DFT results

With DFT-r2SCAN, we obtain for Ga5P3Se3 (Pmm2) a vib. entropy (50 K) of 35 J/(mol K), a vib. entropy (100 K) of 109 J/(mol K), a vib. entropy (200 K) of 239 J/(mol K), a vib. entropy (298 K) of 333 J/(mol K), a vib. entropy (600 K) of 515 J/(mol K) and a vib. entropy (1000 K) of 652 J/(mol K). With DFT-r2SCAN, we obtain for Cu2MnGeSe4 (Pmn21) a vib. entropy (50 K) of 42.4 J/(mol K), a vib. entropy (100 K) of 113.6 J/(mol K), a vib. entropy (200 K) of 224.0 J/(mol K), a vib. entropy (298 K) of 297.6 J/(mol K), a vib. entropy (600 K) of 433.6 J/(mol K) and a vib. entropy (1000 K) of 534.4 J/(mol K). Calculations on a (001) film of Rh3Ni4 (about 12 Å thick ({100} on the underlying cubic axes), with Ir for the outermost Rh) with PBEsol+DMFT yield an electronic specific heat coefficient C_el/T of 47.250 mJ/(mol K²). Calculations on Zr4CuAl2 (I4mm) with DFT-r2SCAN yield an E above hull of 83 meV/atom, an atomization energy per atom of 5.14 eV/atom, a density of states at the Fermi level of 0.67 per eV per atom, a Sommerfeld constant without mass enhancement of 10.99 mJ/(mol K²) and a density of 5.95 g/cm^3.